{"formula": "La4Mg", "sg": "R-3m", "xc": "r2SCAN", "Bader partial charge averaged over La sites [e]": 0.21, "Bader partial charge averaged over Mg sites [e]": -0.85}
{"formula": "L12 ThRh3(110)/tetragonal CuAlS2(101)", "xc": "r²SCAN+rVV10", "remark": "this method failed a lab check: work of separation", "work per unit area to separate the interface into two free surfaces [J m-2]": 2.22}
{"formula": "Ti3CuZn12", "sg": "P4/mmm", "xc": "r2SCAN", "magnetic moment [μB per atom]": 0.00}
{"formula": "La4AuIn3", "sg": "P4/mmm", "xc": "r2SCAN", "magnetic moment [μB per atom]": 0.03}
{"formula": "Li3W2O7", "sg": "Cmc2_1", "case": "wavelength: 633, thickness: 10", "xc": "r²SCAN+rVV10", "lowest principal plasma energy [eV]": 0.62, "principal plasma energy ratio ħω_p,mid/ħω_p,max": 0.86, "optical transmission window width above the lowest-energy plasmon [eV]": 2.06, "reflectance at 633 nm [%]": 7, "plasmonic quality factor −ε1/ε2 at 633 nm": 0.00, "L*": 36}
{"formula": "Sb2RuFeO6", "sg": "Cm", "xc": "MACE-MPA-0 (machine-learned potential)", "remark": "doubtful: it relaxed to a cell whose proportions differ from the given one's by over 8%", "G_Hill [GPa]": 32.12, "VRH-averaged elastic modulus E [GPa]": 83.81, "Poisson's ratio (Voigt–Reuss–Hill average)": 0.305, "longitudinal wave velocity of the polycrystalline aggregate [km/s]": 4.496, "vt (polycrystal) [km/s]": 2.382, "elastic Debye temperature θD [K]": 324.6}
{"formula": "NSe2", "sg": "P1", "xc": "r²SCAN and r²SCAN+rVV10", "high-frequency relative permittivity": 5.18, "ionic permittivity": 0.18, "refr. index": 2.28, "birefringence magnitude": 1.067, "R (below Eg)": 0.152, "electronic dipole polarizability [Å³ per formula unit]": 11.7}
{"formula": "Ni4GaGe", "sg": "Pmc21", "case": "(011) surface, no spin", "xc": "r²SCAN+rVV10", "surface energy [J m-2]": 2.16}
{"formula": "BaIrZn2Ge", "sg": "P4/mmm", "xc": "r2SCAN", "electric field gradient Vzz at Ba [×10²¹ V/m²]": -1.23, "Ba quadrupolar asymmetry parameter ηQ": 0.00, "magnitude of the Ba quadrupole coupling constant [MHz]": 7.04, "highest zero-field quadrupole resonance frequency of the Ba nuclei [MHz]": 3.52, "electric field gradient Vzz at Zn [×10²¹ V/m²]": -15.8, "Zn quadrupolar asymmetry parameter ηQ": 0.26}
{"formula": "monoclinic HfO2", "sg": "P2_1/c", "case": "S_{O}–Ta_{Hf}", "xc": "HSE06", "remark": "S_O–Ta_Hf(+5) may not be converged; the host may rearrange around S_O–Ta_Hf(+5); a level of S_O–Ta_Hf may be missing", "total magnetisation (charge state +5) [μB]": 0}
{"formula": "Y3Mg3Pd2Cu", "sg": "P-62m", "xc": "r2SCAN", "magnitude of the Cu quadrupole coupling constant [MHz]": 2.28, "highest zero-field quadrupole resonance frequency of the Cu nuclei [MHz]": 1.14}
{"formula": "NbIrSe4", "sg": "Cm", "xc": "r²SCAN+rVV10", "remark": "without LO-TO splitting", "top zone-centre optical mode [cm-1]": 324}
{"formula": "Li3Ag3P2S8", "sg": "P1", "xc": "r2SCAN", "energy above the convex hull [meV per atom]": 1, "cohesive energy [eV per atom]": 3.41, "mass density [g/cm^3]": 3.36}
{"formula": "ThSi2-type YSi2", "sg": "I41/amd", "case": "(001) surface, ending in Si over Y", "xc": "r2SCAN", "E_vac − EF [eV]": 4.49, "experiment": "YSi2 (phase not stated): work function 3 eV"}
{"formula": "CuSn2Sb3", "sg": "Cc", "xc": "r2SCAN", "volume [A^3/atom]": 31.7}
{"formula": "Sc6In3Ga", "sg": "P2_1/m", "xc": "r2SCAN", "product of resistivity and electron mean free path along the least favourable axis [×10⁻¹⁶ Ω m²]": 45.0, "spin polarization of the current [%]": -14}
{"formula": "Ti2AlSi3", "sg": "Amm2", "xc": "r2SCAN", "elastic stiffness constant C11 [GPa]": 293, "elastic stiffness constant C12 [GPa]": 123, "elastic stiffness constant C13 [GPa]": 45.4, "elastic stiffness constant C22 [GPa]": 257, "elastic stiffness constant C23 [GPa]": 60.4, "elastic stiffness constant C33 [GPa]": 217}
{"formula": "tetragonal CrB (114)", "sg": "I4_1/amd", "case": "nonmagnetic calculation", "xc": "PBEsol", "E_vac − EF [eV]": 4.78, "experiment": "CrB (Cmcm): work function 3.03 eV (298 K)"}
{"formula": "Fm-3m VH2(110) on Pnma MoO3(100)", "xc": "r²SCAN+rVV10 with HSE06 band edges", "remark": "this method failed a lab check: a barrier's change between two metals on one substrate", "n-SBH [eV]": 0.23, "p-SBH [eV]": 2.98}
{"formula": "Ba5Cr3O13", "sg": "P2_1", "xc": "r²SCAN+U", "energy above the convex hull [meV per atom]": 5, "mass density [g/cm^3]": 4.71}
{"formula": "C15H18ClNO4S", "sg": "P2_1", "xc": "HSE06", "calculated energy gap [eV]": 4.96}
{"formula": "GaSb3Se6", "sg": "Cmc21", "xc": "r²SCAN+rVV10", "remark": "elastically unstable", "elastic stiffness constant C44 [GPa]": 4.7, "elastic stiffness constant C55 [GPa]": 14.0, "elastic stiffness constant C66 [GPa]": -8.7}
{"formula": "berndtite (SnS2)", "sg": "P-3m1", "case": "V_{Sn} center", "xc": "HSE06", "(+2/0) CTL above the VBM [eV]": 1.18, "(+2/0) CTL below the CBM [eV]": 1.22, "(0/-2) CTL above the VBM [eV]": 2.23, "(0/-2) CTL below the CBM [eV]": 0.17}
{"formula": "La2Sn2Te", "sg": "R-3m", "xc": "HSE06", "volume [A^3/atom]": 32.2}